Computed values

## rhombohedral PbZrO3 (R3m, #160)
DFT-r2SCAN results
magnetic moment per formula unit: 0.00 μB

## ZrCuSiAs-type LaZnAsO
r²SCAN+rVV10 results
total magnetic moment: 0.00 μB per formula unit

## MgGeN2 (I-42d)
r²SCANh results
net magnetic moment: 0.00 μB/formula unit

## Bi1 Se2 Ti1 (C2/c, #15)
DFT-r2SCAN results
total spin moment per formula unit: 0.00 μB

## Na4Al3Ge3O12(NO2) (P-4)
DFT-r2SCAN results
total spin moment: 0.00 μB per formula unit

## Ni1 S8 V4 (C2/m, #12)
DFT-r2SCAN results
total spin moment: 0.00 μB/formula unit

## rhombohedral NiF3 (R-3c)
DFT-PBE results
magnetic moment: 1.0 μB per formula unit

## Ti2CrN3 (C2/m)
DFT (LDA) results
remark: other calculations of this phase find no net moment
total magnetic moment: 1.88 μB/formula unit

## Bi1 F6 K1 Rb2 (C2/m, #12)
DFT-HSE06 results
total magnetic moment: 0.00 μB/formula unit

## Cl2 Mn1 (P-3m1, #164)
MS2 results
remark: not the ground state
magnetic moment: 5.00 μB per formula unit

## Cu2TiSnO6 (Pmm2)
rSCAN results
remark: not the ground state
magnetic moment: 1.98 μB per formula unit

## Pt8Ni (I4/mmm)
r²SCAN+rVV10 results
remark: doubtful
net magnetic moment: 2.77 μB per formula unit

## Ce2 Cs3 S6 Sn1 (C2/m, #12)
r²SCAN+rVV10 results
magnetic moment per formula unit: 0.00 μB

## CaBeF4 (I41/amd)
DFT-r2SCAN results
magnetic moment per formula unit: 0.00 μB

## V3BC2 (Cmcm)
DFT-r2SCAN results
net moment per formula unit: 0.00 μB

## CrAuSe4 (P2/m)
PBEsol+SOC results
total magnetic moment: 0.00 μB per formula unit

## N5 Sc4 Ta1 (I4/m, #87)
DFT-r2SCAN results
magnetic moment: 0.00 μB/formula unit

## calcium ferrite-type MgAl2O4 (Pnma)
HSEsol results
magnetic moment: 0.00 μB/formula unit

## Ge1 La1 Pt1 Si1 (Cmcm, #63)
DFT-r2SCAN results
net magnetic moment: 0.00 μB per formula unit

## ZrCo2Zn (Fm-3m)
DFT-r2SCAN results
total magnetic moment per formula unit: 0.00 μB

## Be1 Ga4 Mg1 Mn2 Mo3 O16 (P63mc, #186)
DFT-HSE06 results
magnetic moment: 0.00 μB/formula unit

## Ag1 Bi3 (Imm2, #44)
DFT-r2SCAN results
total magnetic moment: 0.00 μB/formula unit

## Fe3Ni5 (Cmmm)
DFT-r2SCAN results
magnetic moment per formula unit: 12.38 μB

## Cr3Co2AsN (Fd-3m)
DFT (LDA) results
remark: the magnetic order is undecided
net magnetic moment: 0.00 μB per formula unit

## Li3NiNCl (Imm2)
DFT-PBEsol results
magnetic moment: 0.00 μB per formula unit

## Sn2VO4F (P21)
r²SCAN+rVV10 results
total spin moment per formula unit: 0.00 μB

## quadruple perovskite NaMn7O12 (Im-3, #204)
DFT-r2SCAN results
net magnetic moment: 26.0 μB/formula unit

## Ba1 O5 Ra2 Zr1 (P4/nmm, #129)
DFT-r2SCAN results
magnetic moment: 0.00 μB per formula unit

## CrB-type MoB
r²SCAN+rVV10 results
total magnetic moment: 0.00 μB per formula unit

## Bi5 Eu2 In1 (I4/mmm, #139)
MS-PBEl results
remark: not the ground state
magnetic moment: 13.71 μB/formula unit

## Al8 Fe1 Os2 Ru1 (Pm, #6)
HISS results
remark: another spin order may be lower
magnetic moment: 2.76 μB/formula unit

## Cr2 Te3 (P-31c, #163)
HSEsol results
total magnetic moment per formula unit: 6.08 μB